First-principles data

crystal & space group & case & theory & remark & result \\
\hline
Cd$_2$PtBr$_8$ & C2/m, no. 12 & - & r2SCAN+rVV10 & - & distance to the next valence band 0.00 eV \\
BaMg$_2$(PO$_4$)$_2$ & R$\bar{3}$, no. 148 & at 300 K & DFT (r2SCAN) & - & median speed (heat carriers along the worst direction) 2.0 km/s; median lifetime (heat carriers along the worst direction) 12 ps \\
LaPt$_5$/Ge (110) interface & - & - & r2SCAN with HSE06 band edges & this method failed its lab check & electron barrier 0.68 eV; hole barrier -0.03 eV \\
amorphous Zr57Ba33Ti10 oxide & - & - & r2SCAN+rVV10 & a learned potential made the glass & mean Born charge (Ba) 2.80 e; mean Born charge (O) -2.43 e; mean Born charge (Ti) 4.17 e; mean Born charge (Zr) 4.79 e \\
Mg2AuZn6 & C2/m & - & DFT (r2SCAN) & - & permittivity at 633 nm (ε1) -15; permittivity at 633 nm (ε2) 29 \\
Rb$_2$UHfO$_6$ & Fm$\bar{3}$m, no. 225 & - & DFT (r2SCAN) & - & mean Bader basin volume (Rb) 20.7 Å³; mean Bader basin volume (U) 14.1 Å³; mean Bader basin volume (Hf) 10.2 Å³; mean Bader basin volume (O) 13.9 Å³ \\
Co3Sn2S2 & R-3m & - & DFT (r2SCAN) & - & mean phonon frequency (Co) 202 cm-1; mean phonon frequency (Sn) 118 cm-1; mean phonon frequency (S) 321 cm-1 \\
Y$_4$Pt$_5$Zn & C2/m, no. 12 & - & DFT (r2SCAN) & - & shear modulus 37.4 GPa; Young's modulus 102 GPa; Poisson ratio 0.36; density 11.4 g/cm³; hydrostatic bulk modulus 119 GPa; universal anisotropy index 0.50 \\
Y$_6$ScIn$_2$ & C2/m, no. 12 & - & DFT (r2SCAN) & - & mean Bader charge (Y) 0.54 e; mean Bader charge (Sc) 0.79 e; mean Bader charge (In) -2.01 e \\
CoSc2RhTe2 & Pm & - & DFT (r2SCAN) & - & nearest neighbours (Co–Sc) 2.59 Å; nearest neighbours (Co–Te) 2.60 Å; nearest neighbours (Sc–Rh) 2.66 Å; nearest neighbours (Rh–Te) 2.69 Å \\
GaAtBr & P1, no. 1 & - & r2SCAN+rVV10 & - & electron density of states mass 0.56 m_e; effective density of conduction states at 300 K 1e+19 per cm³; distance to the next conduction band 1.28 eV; hole mass 1.0 m_e; hole density of states mass 1.9 m_e; effective density of valence states at 300 K 6.4e+19 per cm³ \\
HgGa$_4$P$_4$Se & R3m, no. 160 & - & r2SCAN+SOC & The undoped crystal's own electrons and holes change the coefficient by 10 μV/K or more up to 10¹⁸ per cm³ at 900 K, and the second set's often at heavier doping and lower temperature too. Those values hang on the gap, and on giving electrons and holes the same relaxation time. r2SCAN usually makes a gap too narrow. HSE06 gives these bands a gap of 1.53 eV & undoped conductivity over relaxation time (a, 600 K) 7.9e-05 ×10¹⁸ per Ω m s; undoped conductivity over relaxation time (a, 900 K) 0.0062 ×10¹⁸ per Ω m s; undoped conductivity over relaxation time (c, 600 K) 7.6e-05 ×10¹⁸ per Ω m s; undoped conductivity over relaxation time (c, 900 K) 0.0046 ×10¹⁸ per Ω m s \\
Ba$_6$IrO & P$\bar{3}$1m, no. 162 & - & SevenNet-l3i5 (machine-learned potential) & - & volume 52.6 Å³ per atom \\
GaSbCl$_6$ & P2$_1$/c, no. 14 & - & r2SCAN+rVV10 & - & shear modulus 5.6 GPa; Young's modulus 14.3 GPa; Poisson ratio 0.28; density 2.98 g/cm³; hydrostatic bulk modulus 9.4 GPa; universal anisotropy index 1.3 \\
antiperovskite Ti$_3$InC & - & - & DFT (r2SCAN) & - & plasma frequency 2.87 eV; rms Fermi velocity 2.77 ×10⁵ m/s; resistivity times mean free path 16.6 ×10⁻¹⁶ Ω m² \\
Y$_4$NiMnCr$_2$O$_{12}$ & P$\bar{1}$, no. 2 & - & DFT (r2SCAN) & - & shear modulus 99 GPa; Young's modulus 255 GPa \\